{"formula": "La3CoSn2", "sg": "Pnma", "xc": "r²SCAN", "unit cell volume (Z = 4) [Å³]": 721.4}